Simulation summary

[r2SCAN] Ba2RhZn4 (I4/mmm, no. 139): average QTAIM charge of Ba = 1.22 e, average QTAIM charge of Rh = -1.13 e, average QTAIM charge of Zn = -0.33 e
[r2SCAN] Y6GeAs2S3 (C2/m, no. 12): average QTAIM charge of Y = 1.79 e, average QTAIM charge of Ge = -2.10 e, average QTAIM charge of As = -1.92 e, average QTAIM charge of S = -1.59 e
[r2SCAN] BaCaAl4O8 (Imm2, no. 44): average QTAIM charge of Ba = 1.64 e, average QTAIM charge of Ca = 1.64 e, average QTAIM charge of Al = 2.56 e, average QTAIM charge of O = -1.69 e
[r2SCAN] ZrNb2Ge (Cmcm, no. 63): average QTAIM charge of Zr = 1.35 e, average QTAIM charge of Nb = 0.19 e, average QTAIM charge of Ge = -1.72 e
[r2SCAN] LiHf2Al9 (P4/mmm, no. 123): average QTAIM charge of Li = 0.85 e, average QTAIM charge of Hf = 0.69 e, average QTAIM charge of Al = -0.25 e
[r2SCAN] TaW3B4 (Pmm2, no. 25): average QTAIM charge of Ta = 1.33 e, average QTAIM charge of W = 0.74 e, average QTAIM charge of B = -0.88 e
[r2SCAN] Ba4HfRu3O12 (R-3m): average QTAIM charge of Ba = 1.62 e, average QTAIM charge of Hf = 2.65 e, average QTAIM charge of Ru = 1.74 e, average QTAIM charge of O = -1.19 e
[r2SCAN+rVV10] CsAgZn2Cl6 (C2/c): average QTAIM charge of Cs = 0.88 e, average QTAIM charge of Ag = 0.63 e, average QTAIM charge of Zn = 1.18 e, average QTAIM charge of Cl = -0.65 e
[r2SCAN] CuZnO(AsO4) (Pnnm, no. 58): average QTAIM charge of Cu = 1.35 e, average QTAIM charge of Zn = 1.46 e, average QTAIM charge of As = 2.85 e, average QTAIM charge of O = -1.13 e
[r2SCAN] Sr4Cu2O7 (P21/c): average QTAIM charge of Sr = 1.58 e, average QTAIM charge of Cu = 1.21 e, average QTAIM charge of O = -1.25 e
[r2SCAN] La6MgCu (I4/mmm, no. 139): average QTAIM charge of La = 0.31 e, average QTAIM charge of Mg = -0.46 e, average QTAIM charge of Cu = -1.41 e
[r2SCAN] Ba6IrAgAu2 (R3, no. 146): average QTAIM charge of Ba = 1.03 e, average QTAIM charge of Ir = -2.06 e, average QTAIM charge of Ag = -1.21 e, average QTAIM charge of Au = -1.45 e
[r2SCAN+U] Cs3UCl8 (P63mc, no. 186): average QTAIM charge of Cs = 0.88 e, average QTAIM charge of U = 2.56 e, average QTAIM charge of Cl = -0.65 e
[r2SCAN+U] TlFeIrO6 (P312): average QTAIM charge of Tl = 1.71 e, average QTAIM charge of Fe = 1.95 e, average QTAIM charge of Ir = 2.27 e, average QTAIM charge of O = -0.99 e
[r2SCAN] EuYbH2Br2 (P4mm, no. 99): average QTAIM charge of Eu = 1.46 e, average QTAIM charge of Yb = 1.52 e, average QTAIM charge of H = -0.71 e, average QTAIM charge of Br = -0.78 e
[r2SCAN+rVV10] Rb2Ba(SeO3)2 (R-3m, no. 166): average QTAIM charge of Rb = 0.88 e, average QTAIM charge of Ba = 1.66 e, average QTAIM charge of Se = 1.99 e, average QTAIM charge of O = -1.23 e
[r2SCAN+rVV10] C8H10K2N2Zn (C2/c, no. 15): average QTAIM charge of K = 0.85 e, average QTAIM charge of Zn = 1.05 e, average QTAIM charge of C = -0.43 e, average QTAIM charge of N = -1.16 e, average QTAIM charge of H = 0.30 e
[r2SCAN] BaRh2B2 (I4/mmm, no. 139): average QTAIM charge of Ba = 1.30 e, average QTAIM charge of Rh = -0.43 e, average QTAIM charge of B = -0.22 e
[r2SCAN+U] Sr2YMn2O7 (P21/m, no. 11): average QTAIM charge of Sr = 1.60 e, average QTAIM charge of Y = 2.21 e, average QTAIM charge of Mn = 1.89 e, average QTAIM charge of O = -1.31 e
[r2SCAN] Mg5Rh6Ga (Immm): average QTAIM charge of Mg = 1.59 e, average QTAIM charge of Rh = -1.40 e, average QTAIM charge of Ga = 0.47 e
[r2SCAN+rVV10] MgHg2CdS4 (I-42m, no. 121): average QTAIM charge of Mg = 1.67 e, average QTAIM charge of Hg = 0.59 e, average QTAIM charge of Cd = 0.94 e, average QTAIM charge of S = -0.95 e
[r2SCAN+rVV10] C8H8ClNO (Cc, no. 9): average QTAIM charge of C = 0.23 e, average QTAIM charge of H = 0.13 e, average QTAIM charge of O = -1.25 e, average QTAIM charge of N = -1.37 e, average QTAIM charge of Cl = -0.29 e
[r2SCAN] Sc3NiIr2Sn3 (P-62m, no. 189): average QTAIM charge of Sc = 1.59 e, average QTAIM charge of Ni = -0.81 e, average QTAIM charge of Ir = -1.83 e, average QTAIM charge of Sn = -0.11 e
[r2SCAN] In2O3 (indium oxide) (R-3, no. 148): average QTAIM charge of In = 1.94 e, average QTAIM charge of O = -1.30 e
[r2SCAN+rVV10] TiVTe4 (C2/m, no. 12): average QTAIM charge of Ti = 1.47 e, average QTAIM charge of V = 1.15 e, average QTAIM charge of Te = -0.65 e
[r2SCAN] Bi2(AsO5)(OH) (Cm): average QTAIM charge of Bi = 1.99 e, average QTAIM charge of H = 0.61 e, average QTAIM charge of As = 2.79 e, average QTAIM charge of O = -1.23 e
[r2SCAN+rVV10] RbCu2I3 (Cmcm): average QTAIM charge of Rb = 0.84 e, average QTAIM charge of Cu = 0.35 e, average QTAIM charge of I = -0.51 e
[r2SCAN] Y14Ge4O29F5 (P1, no. 1): average QTAIM charge of Y = 2.28 e, average QTAIM charge of Ge = 2.44 e, average QTAIM charge of O = -1.29 e, average QTAIM charge of F = -0.83 e
[r2SCAN] CaUPd6 (P4/mmm, no. 123): average QTAIM charge of Ca = 1.33 e, average QTAIM charge of U = 1.59 e, average QTAIM charge of Pd = -0.49 e
[r2SCAN] Ba3Au4In4 (Immm, no. 71): average QTAIM charge of Ba = 1.26 e, average QTAIM charge of Au = -1.14 e, average QTAIM charge of In = 0.20 e
[r2SCAN+U] Na2LiTiF6 (P21/c, no. 14): average QTAIM charge of Na = 0.91 e, average QTAIM charge of Li = 0.92 e, average QTAIM charge of Ti = 2.18 e, average QTAIM charge of F = -0.82 e
[r2SCAN] SrNiSn3 (Cmmm, no. 65): average QTAIM charge of Sr = 1.36 e, average QTAIM charge of Ni = -0.57 e, average QTAIM charge of Sn = -0.27 e